Simulation summary

C₁₃H₆O₄S₅ (space group Cm) | r2SCAN+rVV10 shifted to the HSE06 gap | E_onset (direct absorption, α = 1/μm) 2.82 eV | calculated absorption onset relative to the band gap 0.02 eV | E_onset (direct absorption, α = 10/μm) 2.87 eV | absorption coefficient at 589 nm from direct transitions 0.00 per μm | ideal solar cell efficiency η (thickness L = 0.5 μm, direct absorption) 6.8 %
C₁₄H₁₄BrFO (space group P1) | r2SCAN+rVV10 shifted to the HSE06 gap | E_onset (direct absorption, α = 1/μm) 4.28 eV | calculated absorption onset relative to the band gap 0.01 eV | E_onset (direct absorption, α = 10/μm) 4.29 eV | absorption coefficient at 589 nm from direct transitions 0.00 per μm | ideal solar cell efficiency η (thickness L = 0.5 μm, direct absorption) 0.0 %